Computed values

Compound & Symmetry & Case & Theory & Result \\
\hline
Ba6Sb2AsBr3 & C2/m & 121Sb Mössbauer spectroscopy & r²SCAN+rVV10 & isomeric shift of Sb referred to InSb 1.17 mm/s; eQV_zz(Sb) -2.40 mm/s; electric field gradient (EFG) V$_{zz}$ at antimony nuclei 5.47 ×10²¹ V/m²; EFG asymmetry (Sb) 0.02 \\
NiSbTe & Pmn21 & 121Sb Mössbauer spectrum & DFT (r2SCAN) & isomeric shift of Sb referred to InSb -2.02 mm/s; eQV_zz(Sb) -10.78 mm/s; electric field gradient (EFG) V$_{zz}$ at antimony nuclei 24.6 ×10²¹ V/m²; EFG asymmetry (Sb) 0.03 \\
tetragonal NbPd$_{9}$Sb$_{2}$ & P4/mmm, no. 123 & 121Sb Mössbauer resonance & DFT (r2SCAN) & isomeric shift of Sb referred to InSb 1.00 mm/s \\
monoclinic Na$_{3}$Sc$_{2}$SbTe$_{6}$ & C2/m, no. 12 & 121Sb Mössbauer resonance & r²SCAN+rVV10 & isomeric shift of Sb referred to InSb -6.97 mm/s; eQV_zz(Sb) 1.34 mm/s; electric field gradient (EFG) V$_{zz}$ at antimony nuclei -3.05 ×10²¹ V/m²; EFG asymmetry (Sb) 0.02 \\
rhombohedral K$_{4}$Y$_{3}$SbSe$_{8}$ & R$\bar{3}$m, no. 166 & 121Sb Mössbauer resonance & r²SCAN+rVV10 & isomeric shift of Sb referred to InSb -8.27 mm/s; eQV_zz(Sb) 1.11 mm/s; electric field gradient (EFG) V$_{zz}$ at antimony nuclei -2.53 ×10²¹ V/m²; EFG asymmetry (Sb) 0.00 \\